Computed values

- LaNi<sub>5</sub>In (P6<sub>3</sub>/mmc): r2SCAN occupation n_5s per In atom 1.2, mean energy of the filled indium 5s states measured from the Fermi level -6.27 eV, occupation n_5p per In atom 2.3, mean energy of the filled indium 5p states measured from the Fermi level -3.24 eV
- wurtzite-stannite Cu2HgGeS4 (Pmn21), electrons: r²SCAN+SOC (remark: The undoped crystal's own electrons and holes change the coefficient by 10 μV/K or more up to 10¹⁸ per cm³ at 600 K and up to 10¹⁹ at 900 K, and the second set's often at heavier doping and lower temperature too. Those values hang on the gap, and on giving electrons and holes the same relaxation time. r2SCAN usually makes a gap too narrow. HSE06 gives these bands a gap of 1.18 eV) highest power factor normalised by the relaxation time at 300 K 1.2 ×10¹⁰ W/(m K² s), highest power factor normalised by the relaxation time at 600 K 3.3 ×10¹⁰ W/(m K² s), highest power factor normalised by the relaxation time at 900 K 7.1 ×10¹⁰ W/(m K² s)
- Mg<sub>4</sub>Zn<sub>3</sub> (P6<sub>3</sub>/m), (0001) surface, 6.9-Å-thick slab: r²SCAN+D3(BJ)-ATM WF 3.93 eV
- GaAl<sub>2</sub>In<sub>2</sub>BAs<sub>6</sub> (Cm): r2SCAN electron effective mass m* 0.09 m_e